First-principles data

formula; space group; theory; formation energy [eV/atom]
sodium calcium phosphide (NaCaP); No. 62; r²SCAN; -0.98
Ba2NH; No. 164; r2SCAN+rVV10; -0.73
beryllium tungsten oxide (BeW2O7); No. 34; r²SCAN; -2.35
lithium neodymium titanium oxide (LiNdTiO4); No. 129; HSE06; -3.15